Within r2SCAN+rVV10 with HSE06 band edges, Hg on the Se site (Hg_Se) in tetragonal BeHg₄Se₅ (space group I4̄) (site 8g at 0.08 0.82 0.79, in the growth that favours it most) is found to have a formation energy with Fermi level in mid gap of 0.42 eV.
Within r2SCAN with HSE06 band edges, Li on Ca's site in Ca2MgWO6 (space group P21/c) (in the growth that favours it most) is found to have a formation energy with Fermi level in mid gap of 0.77 eV.
A Si-for-Al substitution (Si_Al) in tetragonal AlBaFO₄Sr₂ (space group I4/mcm) (in the growth that favours it most) was studied in r2SCAN with HSE06 band edges (remark: further charges may be stable), where its formation energy with Fermi level in mid gap equals -0.46 eV.
The Ga self-interstitial (Gaᵢ) in monoclinic gallium(III) selenide (in the growth that favours it most) was studied in r2SCAN with HSE06 band edges, where its formation energy with Fermi level in mid gap equals 2.01 eV.
Within r2SCAN with HSE06 band edges, a missing O atom (v_O) in rhombohedral As₂Ga₂O₇Sr (space group R32) (site 3b at 0 0 0.5, in the growth that favours it most) (remark: further charges may be stable; The perfect crystal gains by a distortion that a defect or a carrier set off in another calculation, so it is probably unstable at 0 K, and these numbers are for the undistorted form) is found to have a formation energy with Fermi level in mid gap of 1.11 eV.
Ga on the Al site (Ga_Al) in tetragonal ordered Ga₀.₅Al₀.₅P (space group P4̄m2) (in the growth that favours it most) was studied in r2SCAN with HSE06 band edges, where its formation energy with Fermi level in mid gap equals 0.01 eV.
Within r2SCAN+rVV10 with HSE06 band edges, an Al-for-Mg substitution (Al_Mg) in tetragonal ordered Mg₀.₅Hg₀.₂₅Cd₀.₂₅Se (space group I4̄2m) (in the growth that favours it most) is found to have a formation energy with Fermi level in mid gap of -0.21 eV.
Within r2SCAN with HSE06 band edges, a missing O atom (v_O) in tetragonal ordered Ba₀.₂Sr₀.₈TiO₃ (space group P4/mmm) (site 2h at 0.5 0.5 0.2, in the growth that favours it most) (remark: further charges may be stable; The perfect crystal gains by a distortion that a defect or a carrier set off in another calculation, so it is probably unstable at 0 K, and these numbers are for the undistorted form) is found to have a formation energy with Fermi level in mid gap of -3.30 eV.
Within r2SCAN with HSE06 band edges, interstitial H (Hᵢ) in tetragonal FNa₅Nd₄O₁₆Si₄ (space group I4̄) (in the growth that favours it most) is found to have a formation energy with Fermi level in mid gap of 1.34 eV.
Mg on Na's site in Na2AuSb (space group Cmcm) (in the growth that favours it most) was studied in r2SCAN+rVV10 with HSE06 band edges (remark: further charges may be stable), where its formation energy with Fermi level in mid gap equals 0.51 eV.
N on the Al site (N_Al) in orthorhombic ordered Sc₀.₅Al₀.₅N (space group Pmc2₁) (in the growth that favours it most) was studied in r2SCAN with HSE06 band edges, where its formation energy with Fermi level in mid gap equals 6.26 eV.
Cu vacancy in Cu2InAlTe4 (space group I-4) (site 2c at 0 0.5 0.25, in the growth that favours it most) was studied in r2SCAN+rVV10 with HSE06 band edges, where its formation energy with Fermi level in mid gap equals -0.30 eV.
A missing Hg atom (v_Hg) in tetragonal ordered Mg₀.₂Hg₀.₈S (space group I4̄m2) (site 4e at 0 0 0.2, in the growth that favours it most) was studied in r2SCAN+rVV10 with HSE06 band edges (remark: further charges may be stable), where its formation energy with Fermi level in mid gap equals 1.35 eV.
Within r2SCAN with HSE06 band edges, Sr on Rb's site in RbIO4 (space group I41/a) (in equilibrium with the phases into which the crystal would decompose) (remark: further charges may be stable) is found to have a formation energy with Fermi level in mid gap of -0.38 eV.
Within r2SCAN with HSE06 band edges, interstitial H (Hᵢ) in monoclinic Bi₂O₁₀Se₃ (space group C2/c) (in equilibrium with the phases into which the crystal would decompose) is found to have a formation energy with Fermi level in mid gap of 1.08 eV.
A N-for-O substitution (N_O) in rhombohedral barium zirconium borate (BaZr(BO₃)₂) (space group R3̄) (in the growth that favours it most) was studied in r2SCAN with HSE06 band edges, where its formation energy with Fermi level in mid gap equals 2.01 eV.